Simulation summary

Crystal & Symmetry & Method & Energy above the hull (EAH) [meV/atom] & Atomisation energy per atom [eV per atom] & N(EF) [per eV per atom] & Band-structure Sommerfeld coefficient γ_band [mJ/(mol K²)] & Mass density [g/cc] \\
\hline
Mn2TiGa & Fm-3m & DFT (r2SCAN) & 15 & 3.77 & 0.69 & 6.52 & 6.63 \\